Q: What does r²SCAN shifted to the HSE06 gap give for LiCuAl2S4 [I-4]?
A: The n(E ⊥ c) at 589 nm is 2.27 and the RI at 589 nm (along c) is 2.25.

Q: What does r2SCAN give for RaEuHfSnO6 [F-43m]?
A: The energy separation between the spin-up and spin-down valence band maxima is 3.53 eV and the spin splitting between the conduction band edges is 0.16 eV.